Simulation summary

- HfNb$_3$C$_4$ (space group C2/m, No. 12): r2SCAN cell volume (16 atoms) 184.3 Å³